With r2SCAN with HSE06 band edges, we obtain for Cr on W's site in Y6WO12 in R-3 (remark: further charges may be stable) a free-to-bound emission linewidth at 300 K (electron capture in charge state -1) of 0.59 eV. Calculations on Cs8O3Cl2 in C2/m with r2SCAN+rVV10 yield a me* of 0.47 mₑ. Calculations on TiNi2O4 in Fd-3m with r2SCAN+U yield a Ni magnetic moment of 1.69 μB, a Ti magnetic moment of 0.08 μB and an O magnetic moment of 0.09 μB. With r2SCAN+rVV10, we obtain for Sn4SrTe5 in Immm an energy above the convex hull of 28 meV/atom, a cohesion energy of 3.44 eV per atom, a D_calc of 6.05 g/cm3 and an E_form (SOC) of -0.594 eV per atom. Calculations on ScPdBiSe3 in P21/m with r2SCAN+rVV10 yield a theoretical direct band gap with SOC of 0.09 eV. Calculations on MgHg2CdTe4 in I-4 with HSE06 yield a theoretical smallest direct gap of 1.21 eV. Calculations on BiCeCa in I4/mmm with HSE06 yield a theoretical band gap of 0.00 eV. With r2SCAN+rVV10, we obtain for CuMnAs(100) (P4/nmm) covered by tin(100) (I41/amd) a separation work of 1.33 J/m², a shortest nearest-neighbor distance across the interface of 2.73 Å and a ΔΦ (Sn relative to CuMnAs) of -0.225 eV. Calculations on AlLa3O in Pm-3m with r2SCAN+rVV10 yield an ε2^inter(3 eV) of 6.5 and an ε2^inter(5 eV) of 6.3. With r2SCAN+rVV10, we obtain for C8H10Br2N6O2Zn in P-1 a formation energy from the elements of -0.39 eV per atom. With SevenNet-l3i5 (machine-learned potential), we obtain for Fe7Cu in Fm-3m a longitudinal wave speed cL in a polycrystal of 4.353 km/s, a transverse sound velocity vt of the polycrystalline aggregate of 2.056 km/s and a Debye characteristic temperature from elastic data of 301.4 K. Calculations on In2PdAgAu2 in C2 with HSE06 (remark: doubtful: the cells may differ in a second way, such as a distortion that only some of them made, so their differences needn't come from the stated change) yield a formation energy from the elements of -0.26 eV per atom. Calculations on Na2S5 in Pnma with r2SCAN yield a phonon cutoff frequency of 497 cm⁻¹, a highest zone-center longitudinal optical phonon frequency of 497 cm⁻¹, a mean phonon frequency of 199 cm⁻¹, a Debye temperature from the mean phonon frequency of 382 K, a largest phonon DOS gap of 104 cm⁻¹ and a phonon zero-point energy EZP of 37.0 meV/atom. Calculations on PbCaBa2F8 in I4/mmm with r2SCAN yield a formation energy from the elements of -3.76 eV per atom. With r2SCAN, we obtain for the (103) surface of Ir3Si in I4/mcm a surface energy per unit area of 2.75 J/m². Calculations on Pd3Nd2Sb4 in Pnma with r2SCAN+rVV10 yield a V/N of 23.2 Å³ per atom.